Simulation summary

At the r2SCAN level, Cd$_{4}$Nd (space group Imma) shows a volume of 24.3 Å³/atom.